At the rev-vdW-DF2 level, CoGa2O4 (Imma) (remark: in its own antiferromagnetic order) shows a total magnetic moment of 0.00 μB/formula unit.
At the r²SCAN level, Mg2Cd3Se5 (Cmc21) shows a total spin moment per formula unit of 0.00 μB.
At the r2SCAN+U level, Fe3OF7 (P2/m) shows a total magnetic moment of 0.00 μB per formula unit.
At the r²SCAN level, PdNi (P3m1) (remark: another spin order may be lower) shows a net moment of 1.08 μB/formula unit.
According to r²SCAN, Tc3Rh (Pmmn) has a total spin moment of 0.00 μB per formula unit.
At the r²SCAN level, TmH2 (Fm-3m) (remark: 4f moments left out) shows a total magnetization of 0.00 μB per formula unit.
At the r²SCAN level, BiAl2S4 (P4/nnc) shows a magnetic moment of 0.00 μB/formula unit.
At the BLYP level, CrRu (Pm-3m) (remark: other calculations of this phase find no net moment) shows a total spin moment per formula unit of 2.04 μB.
According to r²SCAN, HfTi3Zn2 (P4/mmm) has a magnetic moment of 0.39 μB per formula unit.
According to GGA-PBE, Ti2FeAl (Fm-3m) has a magnetic moment per formula unit of 0.00 μB.
At the r²SCAN level, Sc2Zr3O9 (P-1) shows a total spin moment per formula unit of 0.00 μB.
According to r²SCAN, WSi2P4 (P21/m) has a magnetic moment per formula unit of 0.00 μB.